TaGe2 in P6222, (11-21) surface
functional: r2SCAN
adsorption energy of whole N2 in r2SCAN: -0.97 eV

Y₂GeSi in #11, (001) surface
functional: r2SCAN
adsorption energy of whole N2 in r2SCAN: -0.92 eV

ZrTc4Ge2 in Cmmm, (010) surface
functional: r2SCAN
adsorption energy of whole N2 in r2SCAN: -0.67 eV